Q: What does r2SCAN give for La2CuSn6 (Amm2)?
A: The density of states at the Fermi level with spin-orbit coupling is 0.24 per eV per atom.

Task: estimate the r2SCAN result for TaNiZn (P-62m).
Answer: density of states at the Fermi level with spin-orbit coupling 0.46 per eV per atom and cohesive energy including spin-orbit coupling 4.71 eV atom⁻¹

Q: What does r2SCAN give for AmTaN3 (Pnma)?
A: The density of states at the Fermi level with spin-orbit coupling is 0.49 per eV per atom.

Task: estimate the r2SCAN result for Zr4W2Al3C3 (C2/c).
Answer: density of states at the Fermi level with spin-orbit coupling 0.32 per eV per atom and cohesive energy including spin-orbit coupling 6.53 eV atom⁻¹

Task: estimate the r2SCAN result for Zr3Ru2IrGa3 (P-62m).
Answer: density of states at the Fermi level with spin-orbit coupling 0.59 per eV per atom

Task: estimate the r2SCAN result for Pu4PS3 (I4/mmm).
Answer: density of states at the Fermi level with spin-orbit coupling 1.01 per eV per atom

Q: What does r2SCAN+rVV10 give for La<sub>4</sub>GeSbS<sub>2</sub> (P2/m)?
A: The density of states at the Fermi level with spin-orbit coupling is 0.30 per eV per atom.

Q: What does r2SCAN give for Li2LaTa2O7 (I4/mmm)?
A: The density of states at the Fermi level with spin-orbit coupling is 0.11 per eV per atom and the cohesive energy including spin-orbit coupling is 6.53 eV atom⁻¹.

Q: What does r2SCAN+rVV10 give for Y<sub>2</sub>BiTe (R-3m)?
A: The density of states at the Fermi level with spin-orbit coupling is 0.41 per eV per atom.

Task: estimate the r2SCAN result for Ba<sub>2</sub>ZrTaS<sub>6</sub> (P2<sub>1</sub>/c).
Answer: density of states at the Fermi level with spin-orbit coupling 0.22 per eV per atom

Q: What does r2SCAN give for ZrAgAuZn (F-43m)?
A: The density of states at the Fermi level with spin-orbit coupling is 0.41 per eV per atom.

Task: estimate the r2SCAN result for LaNi<sub>2</sub>Pt (R-3m).
Answer: density of states at the Fermi level with spin-orbit coupling 0.82 per eV per atom and cohesive energy including spin-orbit coupling 5.09 eV atom⁻¹